When MgZr<sub>2</sub>As<sub>2</sub> in No. 127 is calculated with r²SCAN, the electronic density of states at the Fermi level N(E<sub>F</sub>) is 0.29 per eV per atom.
We ran PBEsol on fcc copper and found that its theoretical density is 9.290 g/cm3, its mean NN distance is 2.523 Å, its unit cell dimension a is 3.568 Å and its mean bond length between the Cu site and its 12 nearest neighbours is 2.523 Å. As measured, it has a density of 8.9 g/cm³ (fcc) and a = 3.61 Å (cubic).
When K<sub>2</sub>Na<sub>3</sub>InCl<sub>6</sub> in No. 12 is calculated with r2SCAN with spin–orbit coupling, the spin splitting ΔE<sub>VB</sub> is 0.00 meV, the valence-band linear Rashba/Dresselhaus spin-splitting coefficient is 0.00 eV Å, the conduction-electron spin splitting is 0.00 meV and the spin-splitting coefficient α<sub>CB</sub> is 0.00 eV Å.
When Ta<sub>4</sub>RuRh<sub>5</sub> in No. 2 is calculated with r²SCAN, the electronic density of states at the Fermi level N(E<sub>F</sub>) is 0.72 per eV per atom.
We ran r2SCAN+rVV10 on Sr6PdP in C2/m and found that its spontaneous magnetization is 0.028 T and its spin polarisation P(E<sub>F</sub>) is -1 %.
When Y<sub>3</sub>Lu<sub>3</sub>Ta<sub>2</sub>O<sub>14</sub> in No. 5 (+3.6% shear strain between [010] and [001]) is calculated with MACE-MPA-0 (machine-learned potential), the strain energy is 5.182 meV per atom and the shear stress is 3.465 GPa.
When a (100)-oriented YbAu<sub>2</sub>Si<sub>2</sub> surface in No. 139 (6.4 Å film) is calculated with r²SCAN, the surface energy per unit area is 1.14 J m⁻².
We ran r²SCAN on Ca<sub>3</sub>Au<sub>7</sub>Sn<sub>2</sub>Ge<sub>2</sub> in No. 44 and found that its heat of formation is -0.55 eV per atom.
We ran r2SCAN with spin–orbit coupling on SrP<sub>3</sub> in No. 12 (remark: The undoped crystal's own electrons and holes change the coefficient by 10 μV/K or more up to 10¹⁹ per cm³ at 300 K, up to 10²⁰ at 600 K and up to 10²⁰ at 900 K, and the second set's often at heavier doping and lower temperature too. Those values hang on the gap, and on giving electrons and holes the same relaxation time. r2SCAN can close a real gap. HSE06 gives these bands a gap of 0.31 eV) and found that its undoped Seebeck coefficient along the third-best conducting direction at room temperature is -102 uV/K, its undoped Seebeck coefficient along the third-best conducting direction at 600 K is -136 uV/K and its undoped Seebeck coefficient along the third-best conducting direction at 900 K is -177 uV/K.
We ran r2SCAN with spin–orbit coupling on p-type carriers in platinum pernitride in No. 205 and found that its Seebeck coefficient (1e+18 cm⁻³ doping, 600 K) is 643 uV/K, its Seebeck coefficient (1e+19 cm⁻³ doping, 600 K) is 445 uV/K, its Seebeck coefficient (1e+20 cm⁻³ doping, 600 K) is 257 uV/K and its Seebeck coefficient (1e+21 cm⁻³ doping, 600 K) is 112 uV/K.
When N on O's site in L-SbOF in Pnma is calculated with DD-RSH-CAM, the charge-state transition level (3+/+) referenced to the VBM is 0.91 eV, the charge-state transition level (3+/+) under the CBM is 4.31 eV, the charge-state transition level (+/0) referenced to the VBM is 1.27 eV, the charge-state transition level (+/0) under the CBM is 3.95 eV, the charge-state transition level (0/-) referenced to the VBM is 1.58 eV and the charge-state transition level (0/-) under the CBM is 3.65 eV.
When Mg<sub>2</sub>CdZn<sub>3</sub>S<sub>6</sub> in No. 156 is calculated with PBEsol, the heat of formation is -0.85 eV per atom.